Simulation summary

According to HSEsol, cubic O₈Po₃Ti (Ia3̄, cubic) has a net magnetic moment per formula unit of 0.00 μB.